Calculated properties

Crystal & Space group & Theory & Remark & Result \\
\hline
hexagonal Ti$_3$GaC$_2$ & P6$_3$/mmc, no. 194 & r2SCAN & - & unit cell volume 149.8 Å³; number of formula units Z 2 \\
MoPt2-type VPt2 & Immm & mBEEF & - & conventional cell volume (Z = 2) 83.74 Å³ \\
hexagonal CdSe & P6$_3$/mmc, no. 194 & PBEsol & - & cell volume V 90.84 Å³; number of atoms in the cell 4 \\
Zn5CdSe6 & P31m & Stillinger-Weber (force field) & - & cell volume V (Z = 1) 282.3 Å³; volume per atom 23.53 Å³ \\
SrCd2As2 & P-3m1 & PBEsol & - & cell volume V (Z = 1) 125.7 Å³ \\
tetragonal HfZrPd & P4/mmm, no. 123 & r2SCAN & - & cell volume 117.8 Å³; number of atoms in the cell 6 \\
TiNiGe2Si2 & F222 & PBEsol & - & cell volume (Z = 4) 336.9 Å³; volume per atom 14.04 Å³ \\
cubic Li$_3$Sn & Fm$\bar{3}$m, no. 225 & TM & - & unit cell volume (Z = 4) 269.0 Å³; volume per atom 16.81 Å³ \\
Ba3(PO4)2 & R-3m & HSE06 & - & volume of the unit cell (hexagonal axes, 39 atoms) 577.6 Å³ \\
tetragonal HgGaAlTe$_4$ & I$\bar{4}$, no. 82 & PET-OMAD-S+D3(BJ) (machine-learned potential) & - & unit cell volume (14 atoms) 416.4 Å³ \\
rhombohedral Hg$_2$SbCl & R3m, no. 160 & MACE-MPA-0 (machine-learned potential) & - & conventional cell volume (hexagonal axes, Z = 3) 426.8 Å³ \\
NbSeBr & C2/m & r2SCAN+D4 & - & conventional cell volume 297.4 Å³; number of formula units Z 4 \\
cubic W$_3$Mo & Pm$\bar{3}$m, no. 221 & PET-MAD-S 1.6 (machine-learned potential) & - & volume of the unit cell 64.34 Å³; number of formula units Z 1 \\
tetragonal Hf$_8$FeCoZn$_2$ & I4/mmm, no. 139 & r2SCAN & - & conventional cell volume (Z = 2) 446.4 Å³ \\
SrGa3Si & I4mm & r2SCAN & doubtful: two programs disagree under PBEsol & volume of the unit cell (Z = 2) 207.0 Å³ \\
monoclinic Zr$_2$TiTe$_6$ & C2/m, no. 12 & r2SCAN+rVV10 & - & conventional cell volume 535.3 Å³; number of atoms in the cell 18 \\
tetragonal Pt$_8$Te & I4/mmm, no. 139 & r2SCAN & - & unit cell volume (Z = 2) 287.6 Å³ \\
chalcopyrite CuGaS2 & I-42d & r2SCAN+SOC & - & volume of the conventional unit cell (16 atoms) 297.4 Å³ \\
layered perovskite Na$_2$La$_2$Ti$_3$O$_{10}$ & - & r2SCAN & - & volume of the conventional unit cell (34 atoms) 422.3 Å³; volume per atom 12.42 Å³ \\
hexagonal Mg$_3$N & P6$_3$22, no. 182 & r2SCAN & - & unit cell volume 128.8 Å³; number of formula units Z 2 \\
Cs2AgInCl6 double perovskite & Fm-3m & HSEsol & - & unit cell volume 1124 Å³; number of formula units Z 4 \\
K2NiF4-type Ba$_2$PbO$_4$ & - & PET-MAD-S 1.6 (machine-learned potential) & - & unit cell volume (Z = 2) 250.0 Å³ \\
monoclinic Cr$_7$MoN$_8$ & Cm, no. 8 & MACE-MPA-0 (machine-learned potential) & - & unit cell volume 271.6 Å³; number of formula units Z 2 \\
tetragonal Ni$_6$Ga$_4$AlSi & I4/mmm, no. 139 & MACE-MPA-0 (machine-learned potential) & - & volume of the unit cell 290.4 Å³; number of formula units Z 2; volume per atom 12.10 Å³ \\
orthorhombic RbAuSe & Cmcm, no. 63 & LAK & - & unit cell volume 411.0 Å³; number of atoms in the cell 12; volume per atom 34.25 Å³ \\
NdScSi & I4/mmm & PBEsol & - & cell volume 279.7 Å³; number of atoms in the cell 12 \\
K3ZnH5 & I4/mcm & r2SCAN & - & unit-cell volume 619.6 Å³; number of formula units Z 4; volume per atom 17.21 Å³ \\
tetragonal LaLuAl$_2$O$_6$ & P4/mmm, no. 123 & PET-OMAD-S (machine-learned potential) & - & volume of the unit cell 104.0 Å³; number of formula units Z 1 \\
hexagonal Sc$_4$InGa & P$\bar{6}$m2, no. 187 & PBE & - & unit cell volume 131.4 Å³; number of formula units Z 1 \\
orthorhombic CsNaThTe$_3$ & Cmcm, no. 63 & r2SCAN & - & volume of the conventional unit cell (Z = 4) 969.1 Å³; volume per atom 40.38 Å³ \\
In2TeSe & R3m & PBE+D3(BJ) & - & cell volume (hexagonal axes) 387.0 Å³; number of formula units Z 3; volume per atom 32.25 Å³ \\
tetragonal Ca$_2$PtNiGe$_2$ & P$\bar{4}$m2, no. 115 & PBEsol & - & unit-cell volume 118.0 Å³; number of atoms in the cell 6; volume per atom 19.67 Å³ \\